Within GGA-PBEsol, Zr<sub>7</sub>Te (Fm-3m, No. 225) is found to have a cell volume (32 atoms) of 694.5 Å³.
Nd<sub>2</sub>CuSbSe<sub>5</sub> (Pnma, No. 62) was studied in r2SCAN+rVV10, where its unit cell volume (Z = 4) equals 881.3 Å³.
KSnN (P6<sub>3</sub>mc, No. 186) was studied in r2SCAN+rVV10, where its unit cell volume equals 120.8 Å³, its number of atoms in the cell equals 6 and its volume per atom equals 20.14 Å³.
Within EAM (force field), CuAl<sub>3</sub> (P-3m1, No. 164) is found to have a cell volume V (4 atoms) of 62.60 Å³.
Pb<sub>2</sub>Zn<sub>2</sub>SSe<sub>3</sub> (R3m, No. 160) was studied in LDA+U, where its volume of the unit cell (hexagonal axes) equals 626.0 Å³, its number of atoms in the cell equals 24 and its volume per atom equals 26.08 Å³.
Within r2SCAN+rVV10, NiIn (P63/mmc) is found to have a unit cell volume of 68.33 Å³, a number of formula units Z of 2 and a volume per atom of 17.08 Å³.
RbPt<sub>4</sub>P (P4/mmm, No. 123) was studied in r2SCAN meta-GGA, where its unit-cell volume (Z = 1) equals 128.9 Å³.
Li<sub>2</sub>Pb<sub>5</sub>Cl<sub>12</sub> (C2/m, No. 12) was studied in r2SCAN+rVV10, where its cell volume V equals 1025 Å³ and its number of atoms in the cell equals 38.
Ni<sub>10</sub>PbSiAs<sub>2</sub> (I4/mmm, No. 139) was studied in r2SCAN+rVV10, where its cell volume equals 344.7 Å³, its number of atoms in the cell equals 28 and its volume per atom equals 12.31 Å³.
Within r2SCAN+D3(BJ), Hf<sub>2</sub>TiS<sub>3</sub>Se<sub>3</sub> (R3, No. 146) is found to have a cell volume (hexagonal axes, 27 atoms) of 609.6 Å³.
LiPbBi<sub>2</sub> (P4/mmm, No. 123) was studied in r2SCAN meta-GGA, where its unit cell volume (Z = 1) equals 115.0 Å³.
Within PET-MAD-S 1.6 (machine-learned potential), Ga3Al5As8 (P1) is found to have a cell volume V of 366.1 Å³ and a number of formula units Z of 1.
Within r2SCAN meta-GGA, Ca<sub>2</sub>PdSi<sub>3</sub> (Fmmm, No. 69) is found to have a volume of the unit cell of 997.0 Å³, a number of formula units Z of 8 and a volume per atom of 20.77 Å³.
Ba4Lu2O4(O2)3 (C2/m) was studied in r2SCAN meta-GGA, where its unit cell volume equals 514.6 Å³, its number of atoms in the cell equals 32 and its volume per atom equals 16.08 Å³.
Si<sub>31</sub>P (I-43m, No. 217) was studied in r2SCAN meta-GGA, where its cell volume (64 atoms) equals 1280 Å³.
Within r2SCAN meta-GGA, NbO<sub>2</sub> (Fm-3m, No. 225) is found to have a cell volume V (12 atoms) of 122.9 Å³.